Simulation summary

Formula & Symmetry & System & measured & Functional & Remark & Result \\
\hline
O6 Pd1 Pu1 Sr1 & P-31c & - & - & r2SCAN & - & minimum palladium–oxygen bond distance d_min 2.01 Å; minimum plutonium–oxygen bond distance d_min 2.06 Å; minimum strontium–oxygen bond distance d_min 2.51 Å \\
B4 Cu1 Li6 O10 & P1 & - & - & r2SCAN & - & largest local spin magnetic moment μ_spin 0.680 μ_B \\
Na2SrO2 & P-3m1 & - & - & r2SCAN & - & modulus of rigidity 44 GPa; Young's modulus E 108 GPa \\
Si & - & boron–phosphorus defect pair (BSi–PSi) & - & HSE06 & - & net spin magnetic moment m_s at defect charge 0 0 μ_B \\
heazlewoodite (Ni₃S₂) & - & - & formation enthalpy -48.5 kcal/mol, or -0.421 eV/atom (heazlewoodite) & HSE06 & - & ΔE_f -0.4 eV per atom \\
Ge3 Si5 & R3m & [0001] axis strained by +1.6%, remaining dimensions unchanged & - & r2SCAN & - & lowest zone-center optical phonon frequency (negative if imaginary) 65.03 cm⁻¹ \\
ZrO₂(111) [Fm-3m] with a C(0001) [P6₃/mmc] overlayer & - & - & - & r2SCAN+rVV10 & - & minimum atom–atom distance between film and substrate 3.07 Å; interface dipole potential -0.254 eV \\
Ir3 O8 Sr2 & C2/m & - & - & r2SCAN & - & electron effective mass along the b axis 1.6 m₀; electron mass 2° off the c-axis 2.3 m₀; m_e* (2° from a*) 24 m₀ \\
As1 Co1 O6 V1 & P-31c & - & - & r2SCAN+U & - & maximum spin moment within an atomic sphere 2.65 μ_B; avg. spin splitting (VBM − 1 eV to VBM) 0.023 eV; avg. spin splitting (CBM to CBM + 1 eV) 0.012 eV; ΔE (lowest non-altermagnetic order minus lowest altermagnetic order) 1.9 meV per magnetic atom \\
B3 Fe4 & C2/c & - & - & r2SCAN & - & volume per atom 9 A^3/atom \\
Au1 Se1 Sn1 & Pnma & - & - & r2SCAN+rVV10 & - & selenium 4p band centre (filled states only, Fermi level at zero) -3.72 eV \\
Sr1 Te2 Tl2 & R-3m & - & - & HSE06 & - & calculated smallest direct gap 1.97 eV; bandgap calculated with spin–orbit coupling (SOC) 1.28 eV \\
Nb1 Ni15 Sb4 & P4/mmm & - & - & r2SCAN & - & volume per atom 12 A^3/atom \\
InAl5P2As4 & P3m1 & at 1 GPa & - & MS1 & - & volume per atom 23 A^3/atom \\
UCl2F2 & C2/m & - & - & r2SCAN+rVV10 & - & net magnetization 0.21 T \\
Ir1 Pt1 Sn4(101) surface & P4/mmm & 3.7-Å-thick slab & - & BLYP & doubtful & density of states within about 0.2 eV of the Fermi energy 0.685 states/eV per atom \\
Al1 Sc3 & Pm-3m & - & - & r2SCAN & - & free-carrier plasma frequency 2.94 eV; root-mean-square Fermi velocity 3.09 ×10⁵ m/s; ρ_0 × λ 19.2 ×10⁻¹⁶ Ω m²; transport spin polarization 16 % \\
Mg1 Ru3 V2 & P-3m1 & - & - & r2SCAN & - & modulus of rigidity 117 GPa; Young's modulus E 301 GPa \\
C1 Sc2 & P-3m1 & ε_biax = -0.75% in the (0001) plane & - & HSEsol & - & volume per atom 17 A^3/atom \\
Ca2 H6 Ru1(111) surface & Fm-3m & 12.3-Å-thick slab & - & PBEsol & - & calculated E_g 2.4 eV \\
Ag2 S2 Sn1 Te1 & Cmc2₁ & - & - & r2SCAN+rVV10 and r2SCAN & - & mean LO phonon frequency ω_LO 23 meV \\
W₅Si₃(110) [I4/mcm] with a Mo₅Si₃(110) [I4/mcm] overlayer & - & - & - & r2SCAN+rVV10 & - & W_sep 5.61 J/m²; minimum atom–atom distance between film and substrate 2.51 Å; contact potential difference Φ(Mo₅Si₃) − Φ(W₅Si₃) 0.187 eV \\
NaBiSiO5 & C2/c & - & - & r2SCAN & - & crystal density 5.53 g/cm³; energy above the convex hull of competing phases 44 meV per atom; cohesive energy (E_coh) 4.70 eV per atom \\
double perovskite Sr₂YBiO₆ & - & - & - & r2SCAN & - & energy above the hull (EAH) 0.0 meV per atom; cohesive energy (E_coh) 5.37 eV per atom; crystal density 6.37 g/cm³; E_form (SOC) -2.623 eV per atom \\